Computed values

Within PBEsol, cubic cesium lead bromide (Pm-3m) is found to have a volume of the unit cell of 203.5 Å³, a number of atoms in the cell of 5 and a volume per atom of 40.69 Å³.
Within LDA, lead orthogermanate (P1) is found to have a volume of the unit cell (Z = 2) of 215.5 Å³.
Within SevenNet-l3i5 (machine-learned potential), Ag4Co3IrTe8 (R-3m) is found to have a volume of the unit cell (hexagonal axes, 48 atoms) of 1252 Å³.
Within HSE12s, Hf5Os4Co (P4/mmm) is found to have a volume of the unit cell of 168.0 Å³, a number of formula units Z of 1 and a volume per atom of 16.80 Å³.